Calculated properties

With GGA-PBE, we obtain for ScGa₂AlO₆ [Cm] a cell volume (Z = 2) of 215.4 Å³.
With MACE-MPA-0 (machine-learned potential), we obtain for CoZnOS [P3m1] a cell volume of 63.38 Å³, a number of atoms in the cell of 4 and a volume per atom of 15.85 Å³.
Calculations on Cu2CdSnSSe3 [Cm] with HISS yield a cell volume of 378.4 Å³ and a number of atoms in the cell of 16.
Calculations on Ag₂Cu₂In₃Sn [Pmm2] with PET-OMat-S (machine-learned potential) yield a cell volume of 162.3 Å³ and a number of formula units Z of 1.